Within r2SCAN+rVV10, amorphous HfO2-Ga2O3 (molar ratio 82.4:17.6) (remark: a learned potential made the glass) is found to have a k_min(300 K) in the Cahill-Pohl model of 0.90 W m⁻¹ K⁻¹, a Cahill–Pohl κ_min in the high-temperature limit of 1.0 W m⁻¹ K⁻¹, a longitudinal wave velocity of 4.68 km/s and a vT of 2.42 km/s. Within r2SCAN+rVV10, amorphous Sn66W18Ge16 oxide (remark: a learned potential made the glass) is found to have a k_min(300 K) in the Cahill-Pohl model of 0.79 W m⁻¹ K⁻¹, a Cahill–Pohl κ_min in the high-temperature limit of 0.85 W m⁻¹ K⁻¹, a longitudinal wave velocity of 4.19 km/s and a vT of 2.33 km/s.